compound & symmetry & functional & volume of the conventional unit cell [Å³] & number of formula units Z & volume per atom [Å³] \\
\hline
Nb$_{4}$TaC$_{5}$ & C2/m, monoclinic & DFT-PBEsol & 219.7 & 2 & 10.99 \\